First-principles data

Calculations on rhombohedral La$_{6}$CoIr$_{2}$Pd in R3 with DFT-r2SCAN yield a L* of 75, a colour parameter a* of -1, a yellowness (b*) of 1 and a CIELAB chroma C* of 2. With DFT-r2SCAN, we obtain for Ce4O4S3 in Pbam a L* of 61, a colour parameter a* of -1, a yellowness (b*) of 1 and a CIELAB chroma C* of 1. With DFT-r2SCAN, we obtain for tetragonal La$_{2}$RhPd$_{3}$Sb$_{4}$ in P$\bar{4}$m2 a L* of 75, a colour parameter a* of -1, a yellowness (b*) of 6 and a CIELAB chroma C* of 6. Calculations on orthorhombic YHfZn$_{4}$ in Pmmm with DFT-r2SCAN yield a L* of 75, a colour parameter a* of 3, a yellowness (b*) of 12 and a CIELAB chroma C* of 13. With DFT-r2SCAN, we obtain for tetragonal Ti$_{2}$CuAl in P4/mmm a L* of 75, a colour parameter a* of 0.00, a yellowness (b*) of -1 and a CIELAB chroma C* of 1. Calculations on hexagonal Sc$_{2}$WFe$_{3}$ in P6$_{3}$/mmc with DFT-r2SCAN yield a L* of 78, a colour parameter a* of 1, a yellowness (b*) of 4 and a CIELAB chroma C* of 4. Calculations on tetragonal Au$_{2}$PdGa in P4/mmm with DFT-r2SCAN yield a L* of 78, a colour parameter a* of 2, a yellowness (b*) of 8 and a CIELAB chroma C* of 9. With DFT-r2SCAN, we obtain for tetragonal NiRhSn$_{4}$ in I4/mcm a L* of 78, a colour parameter a* of 1, a yellowness (b*) of 1 and a CIELAB chroma C* of 2. Calculations on rhombohedral La$_{6}$RuPdPt$_{2}$ in R3 with DFT-r2SCAN yield a L* of 76, a colour parameter a* of 1, a yellowness (b*) of 0.00 and a CIELAB chroma C* of 1. With DFT-r2SCAN, we obtain for tetragonal Ti$_{2}$NiIr$_{2}$AuAl$_{2}$ in P$\bar{4}$m2 a L* of 77, a colour parameter a* of 2, a yellowness (b*) of 1 and a CIELAB chroma C* of 2. Calculations on TiCoPt6 in P4/mmm with DFT-r2SCAN yield a L* of 85, a colour parameter a* of -1, a yellowness (b*) of -2 and a CIELAB chroma C* of 2. Calculations on monoclinic Mg$_{3}$Zn$_{4}$Ga$_{2}$ in C2/m with DFT-r2SCAN yield a L* of 90, a colour parameter a* of -1, a yellowness (b*) of -3 and a CIELAB chroma C* of 3. Calculations on tetragonal Cu$_{3}$InS$_{4}$ in I$\bar{4}$2m with DFT-r2SCAN yield a L* of 31, a colour parameter a* of -4, a yellowness (b*) of -19 and a CIELAB chroma C* of 19. Calculations on orthorhombic CaLa$_{2}$PtAl$_{3}$Ge$_{2}$ in Amm2 with DFT-r2SCAN yield a L* of 78, a colour parameter a* of 0.00, a yellowness (b*) of 0.00 and a CIELAB chroma C* of 0.00. Calculations on IrPd2Zn3Ga3 in P-62m with DFT-r2SCAN yield a L* of 82, a colour parameter a* of 0.00, a yellowness (b*) of 4 and a CIELAB chroma C* of 4. With DFT-r2SCAN, we obtain for monoclinic La$_{8}$CuAl$_{2}$ in C2/m a L* of 85, a colour parameter a* of 0.00, a yellowness (b*) of 0.00 and a CIELAB chroma C* of 0.00.